r²SCAN predicts that YV2Ge2 [I4/mmm] (remark: metallic, and in good metals electrons carry most of the heat) has an electronic thermal conductivity by Wiedemann Franz at 300 K of 28 W/(m K), a bulk over shear modulus of 1.78, a longitudinal sound speed of 5.33 km/s, a transverse sound speed of 3.02 km/s, a mean sound speed of 3.36 km/s, a Debye temperature of 385 K and a minimum lattice thermal conductivity of 0.94 W/(m K).
r2SCAN+rVV10 gives Ir1 La2 [P-3m1, no. 164] (remark: metallic, and in good metals electrons carry most of the heat) an electronic thermal conductivity by Wiedemann Franz at 300 K (r2SCAN) of 23 W/(m K), a bulk over shear modulus of 2.44, a longitudinal sound speed of 2.36 km/s, a transverse sound speed of 1.22 km/s, a mean sound speed of 1.36 km/s, a Debye temperature of 125 K and a minimum lattice thermal conductivity of 0.25 W/(m K).